Compound	Space group	Functional	Remark	Result
FeIr3	#221	TM	not the ground state; doubtful	cell volume (4 atoms) 52.62 Å³
AgCd	#221	PBE+D3	-	cell volume (2 atoms) 38.20 Å³